TiAl in P-6m2, No. 187 | PBEsol+DMFT | Sommerfeld coefficient 7.662 mJ/(mol K²)